- monoclinic MnSeO3 (manganese(II) selenite) [Cc, no. 9]: r2SCAN+U unit cell volume (20 atoms) 305.4 Å³, volume per atom 15.27 Å³